Simulation summary

GGA-PBEsol gives TaZn2 in I4/mmm a Drude plasma energy (along c) of 3.300 eV, a resistivity times mean free path, ρλ (mean over directions) of 13.59 10⁻¹⁶ Ω m², a resistivity times mean free path, ρλ (in the basal plane) of 10.60 10⁻¹⁶ Ω m², a resistivity times mean free path, ρλ (along c) of 31.18 10⁻¹⁶ Ω m², a Poisson's ratio (Hill average) of 0.291 and a longitudinal speed of sound in a polycrystal of 4.556 km/s.